Computed values

Y3RuCu2(11-20) (P-3m1, trigonal), slab: large | DFT (r2SCAN) | meta-GGA (r2SCAN) adsorption energy for *Cl -2.94 eV | adsorption energy of OH calculated with the r²SCAN functional -2.38 eV | r²SCAN adsorption energy difference ΔE_Cl − ΔE_OH -0.552 eV